Computed values

orthorhombic Fe2 Mg8 O11 (space group #21) by DFT (r2SCAN) => net moment 0.00 μB/formula unit
rhombohedral Ho6 O12 Re1 (space group #148) by DFT (r2SCAN) (remark: 4f moments left out; the magnetic order is undecided) => magnetic moment 1.00 μB/formula unit
Bi5CuMo4O20 (space group C2/c) by DFT (r2SCAN) => net moment 0.00 μB per formula unit
trigonal Re2 Se3 Te1 (space group #156) by DFT (PBE) => total magnetic moment 0.31 μB/formula unit
rhombohedral As2 Be1 K4 (space group #166) by DFT (r2SCAN) => magnetic moment 0.00 μB per formula unit
orthorhombic Ag1 F8 Na2 Pb1 (space group #65) by DFT (r2SCAN) => total spin moment per formula unit 0.00 μB
orthorhombic B1 Fe1 Ni2 (space group #62) by DFT (r2SCAN) => magnetic moment 3.17 μB/formula unit
LuSeF (space group P63/mmc) by DFT (r2SCAN) => total spin moment 0.00 μB/formula unit
trigonal Cr1 Mo2 V1 (space group #164) by DFT (r2SCAN) => total spin moment 0.3 μB per formula unit
tetragonal Nb2 O14 Ti5 (space group #136) by DFT (r2SCAN) (remark: the magnetic order is undecided) => magnetic moment 2.00 μB per formula unit
Rb2Pb2Se3 (space group I213) by r2SCAN+rVV10 => magnetic moment 0.00 μB/formula unit
KYCo2O6 (space group P4/mmm) by DFT (PBEsol) => net magnetic moment 3.59 μB per formula unit